First-principles data

compound & space group & functional & remark & E$_f$ [eV per atom] \\
\hline
tetragonal YCu$_2$P$_2$Te$_2$O$_4$ & I4/mmm & SevenNet-l3i5 (machine-learned potential) & doubtful: it includes the strain energy of another functional's geometry & -1.1 \\
triclinic Rb$_2$SiTe$_3$ & P-1 & r2SCAN+rVV10 & - & -0.8 \\